Within r2SCAN meta-GGA, Ba3Pd2 [R-3c] is found to have a principal EFG component Vzz at the Ba site of 6.30 ×10²¹ V/m², a Ba quadrupolar asymmetry parameter ηQ of 0.84, an absolute value of eQV_zz/h at the barium nucleus of 36.0 MHz, a highest nuclear quadrupole resonance frequency of barium of 20.0 MHz, a principal EFG component Vzz at the Pd site of -2.00 ×10²¹ V/m² and a Pd quadrupolar asymmetry parameter ηQ of 0.00.

Within r2SCAN+rVV10, Ba2Sc2Bi2As [I4/mmm] is found to have a principal EFG component Vzz at the As site of 6.02 ×10²¹ V/m², an As quadrupolar asymmetry parameter ηQ of 0.00, an absolute value of eQV_zz/h at the arsenic nucleus of 45.3 MHz and a highest nuclear quadrupole resonance frequency of arsenic of 22.6 MHz.

Within r2SCAN meta-GGA, Ba2Rh3 [Fdd2] is found to have a principal EFG component Vzz at the Ba site of 10.7 ×10²¹ V/m², a Ba quadrupolar asymmetry parameter ηQ of 0.63, an absolute value of eQV_zz/h at the barium nucleus of 61.2 MHz and a highest nuclear quadrupole resonance frequency of barium of 32.6 MHz.

Within r2SCAN meta-GGA, LaCoGeSi [P21/m] is found to have a principal EFG component Vzz at the La site of 3.63 ×10²¹ V/m², a La quadrupolar asymmetry parameter ηQ of 0.36, an absolute value of eQV_zz/h at the lanthanum nucleus of 18.1 MHz, a highest nuclear quadrupole resonance frequency of lanthanum of 3.82 MHz, a principal EFG component Vzz at the Co site of 3.98 ×10²¹ V/m² and a Co quadrupolar asymmetry parameter ηQ of 0.88.

Within r2SCAN meta-GGA, Au2Sb [Cmcm] is found to have a principal EFG component Vzz at the Sb site of -7.00 ×10²¹ V/m², a Sb quadrupolar asymmetry parameter ηQ of 0.38, an absolute value of eQV_zz/h at the antimony nucleus of 91.9 MHz and a highest nuclear quadrupole resonance frequency of antimony of 26.8 MHz.

LiAlAs2O7 [C2] was studied in r2SCAN meta-GGA, where its principal EFG component Vzz at the Li site equals 0.21 ×10²¹ V/m², its Li quadrupolar asymmetry parameter ηQ equals 0.75, its absolute value of eQV_zz/h at the lithium nucleus equals 0.199 MHz, its highest nuclear quadrupole resonance frequency of lithium equals 0.109 MHz, its principal EFG component Vzz at the Al site equals 0.56 ×10²¹ V/m² and its Al quadrupolar asymmetry parameter ηQ equals 0.16.

YZrCu3 [Cmcm] was studied in r2SCAN meta-GGA, where its principal EFG component Vzz at the Y site equals -1.23 ×10²¹ V/m², its Y quadrupolar asymmetry parameter ηQ equals 0.19, its principal EFG component Vzz at the Zr site equals -4.41 ×10²¹ V/m², its Zr quadrupolar asymmetry parameter ηQ equals 0.11, its absolute value of eQV_zz/h at the zirconium nucleus equals 18.7 MHz and its highest nuclear quadrupole resonance frequency of zirconium equals 5.61 MHz.

C5H4N2O4Zn [P2_1/c] was studied in r2SCAN+rVV10, where its principal EFG component Vzz at the Zn site equals 8.99 ×10²¹ V/m², its Zn quadrupolar asymmetry parameter ηQ equals 0.49, its absolute value of eQV_zz/h at the zinc nucleus equals 26.5 MHz and its highest nuclear quadrupole resonance frequency of zinc equals 7.62 MHz.

Ni15Al4Ge [P4/mmm] was studied in r2SCAN meta-GGA, where its principal EFG component Vzz at the Ge site equals 0.81 ×10²¹ V/m², its Ge quadrupolar asymmetry parameter ηQ equals 0.00, its absolute value of eQV_zz/h at the germanium nucleus equals 3.84 MHz and its highest nuclear quadrupole resonance frequency of germanium equals 0.640 MHz.

Within r2SCAN meta-GGA, HfTcSn [I4/mmm] is found to have a principal EFG component Vzz at the Hf site of -9.23 ×10²¹ V/m², a Hf quadrupolar asymmetry parameter ηQ of 0.00, an absolute value of eQV_zz/h at the hafnium nucleus of 752 MHz, a highest nuclear quadrupole resonance frequency of hafnium of 161 MHz, a principal EFG component Vzz at the Tc site of 8.27 ×10²¹ V/m² and a Tc quadrupolar asymmetry parameter ηQ of 0.94.

Within r2SCAN meta-GGA, Hf2ZrIrN [Cmcm] is found to have a principal EFG component Vzz at the Zr site of 5.73 ×10²¹ V/m² and a Zr quadrupolar asymmetry parameter ηQ of 0.10.

Within r2SCAN+rVV10, Rb2NaZnBi2 [Ibam] is found to have a principal EFG component Vzz at the Rb site of -1.91 ×10²¹ V/m², a Rb quadrupolar asymmetry parameter ηQ of 0.32, an absolute value of eQV_zz/h at the rubidium nucleus of 6.17 MHz, a highest nuclear quadrupole resonance frequency of rubidium of 3.14 MHz, a principal EFG component Vzz at the Na site of 0.88 ×10²¹ V/m² and a Na quadrupolar asymmetry parameter ηQ of 0.02.

ordered Rb0.5K1.5SO4 [P-3m1] was studied in r2SCAN meta-GGA, where its principal EFG component Vzz at the Rb site equals -7.73 ×10²¹ V/m², its Rb quadrupolar asymmetry parameter ηQ equals 0.00, its absolute value of eQV_zz/h at the rubidium nucleus equals 24.9 MHz, its highest nuclear quadrupole resonance frequency of rubidium equals 12.5 MHz, its principal EFG component Vzz at the S site equals -0.87 ×10²¹ V/m² and its S quadrupolar asymmetry parameter ηQ equals 0.00.

Cs3HIBr [P21/m] was studied in r2SCAN+rVV10, where its principal EFG component Vzz at the H site equals 0.01 ×10²¹ V/m², its H quadrupolar asymmetry parameter ηQ equals 0.76, its absolute value of eQV_zz/h at the hydrogen nucleus equals 0.0007 MHz, its highest nuclear quadrupole resonance frequency of hydrogen equals 0.0007 MHz, its principal EFG component Vzz at the I site equals -1.48 ×10²¹ V/m² and its I quadrupolar asymmetry parameter ηQ equals 0.91.

Within r2SCAN+U+rVV10, MnH10As4O16 [P-1] is found to have a principal EFG component Vzz at the Mn site of -2.26 ×10²¹ V/m², a Mn quadrupolar asymmetry parameter ηQ of 0.25, an absolute value of eQV_zz/h at the manganese nucleus of 18.0 MHz and a highest nuclear quadrupole resonance frequency of manganese of 5.35 MHz.

Within r2SCAN meta-GGA, LaYGaSi [Amm2] is found to have a principal EFG component Vzz at the La site of 1.67 ×10²¹ V/m², a La quadrupolar asymmetry parameter ηQ of 0.43, an absolute value of eQV_zz/h at the lanthanum nucleus of 8.29 MHz, a highest nuclear quadrupole resonance frequency of lanthanum of 1.74 MHz, a principal EFG component Vzz at the Y site of -1.31 ×10²¹ V/m² and an Y quadrupolar asymmetry parameter ηQ of 0.76.

AcTiAsO2 [Cmcm] was studied in r2SCAN meta-GGA, where its principal EFG component Vzz at the Ac site equals 22.5 ×10²¹ V/m², its Ac quadrupolar asymmetry parameter ηQ equals 0.83, its principal EFG component Vzz at the Ti site equals -15.7 ×10²¹ V/m², its Ti quadrupolar asymmetry parameter ηQ equals 0.01, its absolute value of eQV_zz/h at the titanium nucleus equals 93.5 MHz and its highest nuclear quadrupole resonance frequency of titanium equals 20.0 MHz.

YZrNi2 [P2_1/m] was studied in r2SCAN meta-GGA, where its principal EFG component Vzz at the Y site equals 4.31 ×10²¹ V/m², its Y quadrupolar asymmetry parameter ηQ equals 0.76, its principal EFG component Vzz at the Zr site equals -3.33 ×10²¹ V/m², its Zr quadrupolar asymmetry parameter ηQ equals 0.84, its absolute value of eQV_zz/h at the zirconium nucleus equals 14.2 MHz and its highest nuclear quadrupole resonance frequency of zirconium equals 3.85 MHz.

Tl2BeCl4 [P2_1/m] was studied in r2SCAN+rVV10, where its principal EFG component Vzz at the Be site equals 0.063 ×10²¹ V/m², its Be quadrupolar asymmetry parameter ηQ equals 0.06, its absolute value of eQV_zz/h at the beryllium nucleus equals 0.080 MHz and its highest nuclear quadrupole resonance frequency of beryllium equals 0.040 MHz.

Sc2FeRhGa4 [Amm2] was studied in r2SCAN meta-GGA, where its principal EFG component Vzz at the Fe site equals 4.14 ×10²¹ V/m², its Fe quadrupolar asymmetry parameter ηQ equals 0.47, its principal EFG component Vzz at the Rh site equals 6.24 ×10²¹ V/m² and its Rh quadrupolar asymmetry parameter ηQ equals 0.25.

Ba3Sr3Sb2As4 [P-62m] was studied in r2SCAN+rVV10, where its principal EFG component Vzz at the As site equals 31.7 ×10²¹ V/m², its As quadrupolar asymmetry parameter ηQ equals 0.00, its absolute value of eQV_zz/h at the arsenic nucleus equals 238 MHz and its highest nuclear quadrupole resonance frequency of arsenic equals 119 MHz.

NaLiGe2F6 [C2/c] was studied in r2SCAN meta-GGA, where its principal EFG component Vzz at the Na site equals 1.60 ×10²¹ V/m², its Na quadrupolar asymmetry parameter ηQ equals 0.01, its absolute value of eQV_zz/h at the sodium nucleus equals 4.03 MHz, its highest nuclear quadrupole resonance frequency of sodium equals 2.01 MHz, its principal EFG component Vzz at the Li site equals -0.077 ×10²¹ V/m² and its Li quadrupolar asymmetry parameter ηQ equals 0.90.

Ba4PdRe2O12 [C2/m] was studied in r2SCAN meta-GGA, where its principal EFG component Vzz at the Re site equals -22.4 ×10²¹ V/m², its Re quadrupolar asymmetry parameter ηQ equals 0.04, its absolute value of eQV_zz/h at the rhenium nucleus equals 1053 MHz and its highest nuclear quadrupole resonance frequency of rhenium equals 316 MHz.

YbCu4Cd [F-43m] was studied in r2SCAN meta-GGA, where its principal EFG component Vzz at the Yb site equals 0.00 ×10²¹ V/m², its principal EFG component Vzz at the Cu site equals -4.09 ×10²¹ V/m², its Cu quadrupolar asymmetry parameter ηQ equals 0.00, its absolute value of eQV_zz/h at the copper nucleus equals 21.8 MHz, its highest nuclear quadrupole resonance frequency of copper equals 10.9 MHz and its principal EFG component Vzz at the Cd site equals 0.00 ×10²¹ V/m².

C10H13IO5S [P-1] was studied in r2SCAN+rVV10, where its principal EFG component Vzz at the S site equals -19.8 ×10²¹ V/m², its S quadrupolar asymmetry parameter ηQ equals 0.35, its absolute value of eQV_zz/h at the sulfur nucleus equals 33.2 MHz, its highest nuclear quadrupole resonance frequency of sulfur equals 17.0 MHz, its principal EFG component Vzz at the I site equals -54.9 ×10²¹ V/m² and its I quadrupolar asymmetry parameter ηQ equals 0.11.

Within r2SCAN meta-GGA, YPt3Al5 [Pnma] is found to have a principal EFG component Vzz at the Y site of -5.21 ×10²¹ V/m² and an Y quadrupolar asymmetry parameter ηQ of 0.14.

Y5Zn2In [I4/mcm] was studied in r2SCAN meta-GGA, where its principal EFG component Vzz at the Zn site equals -3.25 ×10²¹ V/m², its Zn quadrupolar asymmetry parameter ηQ equals 0.89, its absolute value of eQV_zz/h at the zinc nucleus equals 9.58 MHz, its highest nuclear quadrupole resonance frequency of zinc equals 2.58 MHz, its principal EFG component Vzz at the In site equals -3.36 ×10²¹ V/m² and its In quadrupolar asymmetry parameter ηQ equals 0.00.

C7H5Cl6OSb [P2_1/m] was studied in r2SCAN+rVV10, where its principal EFG component Vzz at the Sb site equals 12.4 ×10²¹ V/m², its Sb quadrupolar asymmetry parameter ηQ equals 0.01, its absolute value of eQV_zz/h at the antimony nucleus equals 163 MHz, its highest nuclear quadrupole resonance frequency of antimony equals 49.0 MHz, its principal EFG component Vzz at the O site equals -12.2 ×10²¹ V/m² and its O quadrupolar asymmetry parameter ηQ equals 0.70.

RhInGe [P-62m] was studied in r2SCAN meta-GGA, where its principal EFG component Vzz at the In site equals -2.52 ×10²¹ V/m², its In quadrupolar asymmetry parameter ηQ equals 0.33, its absolute value of eQV_zz/h at the indium nucleus equals 47.1 MHz, its highest nuclear quadrupole resonance frequency of indium equals 7.78 MHz, its principal EFG component Vzz at the Ge site equals 2.55 ×10²¹ V/m² and its Ge quadrupolar asymmetry parameter ηQ equals 0.42.

Y2Fe17C2 [C2/m] was studied in r2SCAN meta-GGA, where its principal EFG component Vzz at the Y site equals 6.44 ×10²¹ V/m², its Y quadrupolar asymmetry parameter ηQ equals 0.70, its principal EFG component Vzz at the C site equals 0.82 ×10²¹ V/m² and its C quadrupolar asymmetry parameter ηQ equals 0.37.

Within r2SCAN+rVV10, SbP5O15 [P21/m] is found to have a principal EFG component Vzz at the Sb site of -17.3 ×10²¹ V/m², a Sb quadrupolar asymmetry parameter ηQ of 0.31, an absolute value of eQV_zz/h at the antimony nucleus of 227 MHz and a highest nuclear quadrupole resonance frequency of antimony of 66.8 MHz.

Within r2SCAN meta-GGA, LaCu3Al2 [Cmmm] is found to have a principal EFG component Vzz at the La site of 1.86 ×10²¹ V/m², a La quadrupolar asymmetry parameter ηQ of 0.60, an absolute value of eQV_zz/h at the lanthanum nucleus of 9.28 MHz, a highest nuclear quadrupole resonance frequency of lanthanum of 1.91 MHz, a principal EFG component Vzz at the Al site of 0.48 ×10²¹ V/m² and an Al quadrupolar asymmetry parameter ηQ of 0.63.